First-principles data

| Crystal | Symmetry | System | Functional | Result |
|---|---|---|---|---|
| CaB2O4 | P21/c | start: r²SCAN | G₀W₀@r²SCAN | least direct gap by G0W0 from r2SCAN 9.97 eV; excess of the least direct gap over the band gap by G0W0 from r2SCAN 0.00 eV |
| MgCd2Zn3Te6 | Cm | - | r2SCAN | electron effective mass 0.12 m_e |
| I4/mmm Bi2O2Se(112) on Pnma Ca2GeO4(100) | - | - | r²SCAN+rVV10 with HSE06 band edges | valence offset (film less substrate) 1.97 eV |
| Sr2Ni3Zn2 | C2/m | - | r2SCAN | unscreened plasma energy of free electrons 3.25 eV; least unscreened plasma energy over polarisations 2.39 eV; lowest plasmon 6.25 eV; plasmonic quality −ε1/ε2 at 633 nm 0.40; sunlight absorbed by an opaque piece 42 %; daylight through a 10 nm film 31 % |